Crystal; Symmetry; Functional; Remark; Result
Al₅NP₂As₂; R3m, No. 160; GFN1-xTB (tight binding); -; "unit cell volume (hexagonal axes) 591.2 Å³; number of atoms in the cell 30"
GaB₃N₃As; Pmm2, No. 25; MACE-MPA-0+D3(BJ) (machine-learned potential); -; unit cell volume (8 atoms) 98.38 Å³
CaGaN; P4/nmm; r²SCAN+rVV10; -; "unit cell volume 94.08 Å³; number of atoms in the cell 6; volume per atom 15.68 Å³"
TiO2; P6422; SevenNet-0 (machine-learned potential); -; "unit cell volume 181.3 Å³; number of formula units Z 3"
rutile-type NiF₂; -; DFT-PBE; not the ground state; unit cell volume (Z = 2) 69.18 Å³
Pd₅ScAs; P4/mmm, No. 123; MACE-MPA-0 (machine-learned potential); -; unit cell volume (Z = 1) 115.1 Å³
TiSn₂SiO₈; I-4m2, No. 119; SevenNet-l3i5 (machine-learned potential); -; unit cell volume (24 atoms) 280.8 Å³
PbAlP; P3m1, No. 156; PET-OMat-S (machine-learned potential); -; "unit cell volume 157.7 Å³; number of formula units Z 2"
PrCo2Al; Pmma; DFT-r2SCAN; -; unit cell volume (Z = 2) 146.3 Å³
AlGa₅In₂As₈; P3m1, No. 156; GFN1-xTB (tight binding); -; "unit cell volume 386.8 Å³; number of formula units Z 1"
SnHgAg₂SeS₃; Cm, No. 8; DFT-r2SCAN; -; "unit cell volume 408.0 Å³; number of formula units Z 2; volume per atom 25.50 Å³"
MgAgLaSe₃; Pnma, No. 62; r²SCAN+rVV10; -; unit cell volume (Z = 4) 577.7 Å³
WNbS₄; P-6m2, No. 187; GFN1-xTB (tight binding); -; "unit cell volume (Z = 1) 100.8 Å³; volume per atom 16.80 Å³"
RuMnNb₄; Pmmn, No. 59; PET-OMat-S (machine-learned potential); -; "unit cell volume 196.2 Å³; number of atoms in the cell 12"
CrS; P6₃/mmc, No. 194; DFT (LDA); "not the ground state; doubtful: it relaxed to a cell whose proportions differ from the given one's by over 8%"; unit cell volume (Z = 2) 47.57 Å³
GdOF; P4/nmm, No. 129; DFT-HSE06; -; unit cell volume (6 atoms) 73.70 Å³
KNa2Sb; Fm-3m; DFT (LDA); -; "unit cell volume (Z = 4) 425.6 Å³; volume per atom 26.60 Å³"
ScNiP; P-6m2; DFT-r2SCAN; -; unit cell volume (Z = 1) 44.40 Å³
InBaTl₃I₆; Cmc2₁, No. 36; r²SCAN+rVV10; -; unit cell volume (Z = 4) 1867 Å³
GeNb2Mo2S8; Imm2; r²SCAN+rVV10; -; "unit cell volume 482.0 Å³; number of atoms in the cell 26"
RhGe; Pnma, No. 62; PET-OMAD-S (machine-learned potential); -; "unit cell volume 118.4 Å³; number of formula units Z 4"
Zn₂K₂STeSe; Cm, No. 8; MACE-MPA-0 (machine-learned potential); -; "unit cell volume 407.2 Å³; number of formula units Z 2"
ordered As₂Te₀.₅S₂.₅; Cm, No. 8; r²SCAN+D3(BJ); -; unit cell volume (20 atoms) 454.0 Å³
Ca3AlN3; P63/m; DFT-r2SCAN; -; unit cell volume (Z = 2) 223.9 Å³
Co₃Fe₄Ge; Im-3m, No. 229; DFT-r2SCAN; -; "unit cell volume 189.3 Å³; number of atoms in the cell 16"
AgCuBr₂; P-4m2, No. 115; DFT-PBEsol; -; unit cell volume (4 atoms) 100.2 Å³
SnSi3; P-4m2; GFN1-xTB (tight binding); -; "unit cell volume 96.45 Å³; number of formula units Z 1"
MoYRa₂O₆; Fm-3m, No. 225; PBEsol+U; -; unit cell volume (40 atoms) 595.3 Å³
V₂Li₂MgBaO₈; P-3, No. 147; DFT (LDA); -; "unit cell volume 161.6 Å³; number of atoms in the cell 14"
Ta₃Zr₂; R-3m, No. 166; SevenNet-0 (machine-learned potential); -; "unit cell volume (hexagonal axes) 297.8 Å³; number of formula units Z 3; volume per atom 19.85 Å³"
CuMgAs; P6₃mc, No. 186; DFT-r2SCAN; -; "unit cell volume 97.94 Å³; number of formula units Z 2"
Ti₂SiGe; P2/m, No. 10; DFT-r2SCAN; -; "unit cell volume 60.72 Å³; number of formula units Z 1; volume per atom 15.18 Å³"